Calculated properties

- cubic Mg4P6N12S (space group I-43m, #217): Kwant, on bands from HSE06 with spin-orbit coupling (remark: or less) tunneling current density at 0.3 V reverse bias -6 log₁₀ of A/cm²
- chalcopyrite BeSnAs2: Kwant, on bands from HSE06 with spin-orbit coupling (remark: for an indirect gap, without phonons) tunneling current density at 0.3 V reverse bias 1.5 log₁₀ of A/cm²